Q: What does r2SCAN+rVV10 give for MgGeO3 (P21/m) (at 300 K)?
A: The median speed (heat carriers along the best direction) is 3.5 km/s and the median lifetime (heat carriers along the best direction) is 7.1 ps.

Task: estimate the HSE result for Tl2PbTa2O7 (I4/mmm).
Answer: computed band gap 3.0 eV

Task: estimate the r²SCAN result for Ra4Ni3CoS8 (Amm2).
Answer: nearest neighbours (Co–S) 2.29 Å, nearest neighbours (Ni–S) 2.32 Å and nearest neighbours (Ra–S) 3.23 Å

Q: What does r2SCAN+U give for V2SiO4 (Fd-3m)?
A: The mean Bader basin volume (V) is 9.3 Å³, the mean Bader basin volume (Si) is 2.9 Å³ and the mean Bader basin volume (O) is 12.1 Å³.

Task: estimate the HSE06+D3 result for arsenious sulfide (P2₁/c).
Answer: computed least direct gap 2.75 eV and density 3.75 g/cm³
In the lab, As2S3 (P21/c) shows a density of 3.43 g/cm³ (orpiment, 298 K). In the lab, As2S3 (phase not stated) shows a smallest direct gap of 2.9 eV (single crystal, optical absorption and reflectivity).

Q: What does r2SCAN+U+rVV10 give for Fe₂CaRbI₈ (P1)?
A: The field gradient Vzz (Rb) is 0.41 ×10²¹ V/m², the field gradient's asymmetry (Rb) is 0.74, the quadrupole coupling size (Rb) is 1.33 MHz, the highest NQR line (Rb) is 0.724 MHz, the field gradient Vzz (Ca) is -0.21 ×10²¹ V/m² and the field gradient's asymmetry (Ca) is 0.68.

Task: estimate the PET-MAD (a learned potential that was trained on r2SCAN), at its own relaxed structure and not DFT's result for indium trichloride (C2/m).
Answer: formation energy -1.4 eV per atom
Experiment gives it a formation enthalpy of -128.4 kcal/mol, or -1.392 eV/atom (298 K).

Task: estimate the r²SCAN result for VGaMg₂O₆ (R3).
Answer: refractive indices for light polarised (across c) 2.203 and refractive indices for light polarised (along c) 2.130

Q: What does r²SCAN give for GaZr₂Y₂Sb (I4mm)?
A: The computed band gap with spin-orbit coupling is 0.00 eV.

Task: estimate the r²SCAN result for Ta2O3(SO3)2 (P21/c).
Answer: electron density of states mass 5.6 m_e, effective density of conduction states at 300 K 3.3e+20 per cm³, distance to the next conduction band 0.00 eV, hole mass 8.4 m_e, hole density of states mass 13 m_e and effective density of valence states at 300 K 1.1e+21 per cm³

Task: estimate the optB86b-vdW result for Mo₄Se₅Te₃ (P3m1) (remark: doubtful).
Answer: hole mass (harmonic mean over directions) 1.361 m_e

Q: What does r2SCAN+rVV10 give for Np₂CrRb₂S₆ (C2/m)?
A: The sizes of spin moments (with spin-orbit coupling, Cr) is 2.92 μB, the sizes of spin moments (with spin-orbit coupling, Np) is 3.13 μB and the net spin moment (with spin-orbit coupling) is 9.73 μB per formula unit.